Simulation summary

Calculations on the (0001) surface of V2ZnC in P63/mmc with the study of adsorption in the RPA (on RPBE's orbitals and structures) yield an energy of CO on one atom less that at its best other site, in the RPA of 0.35 eV.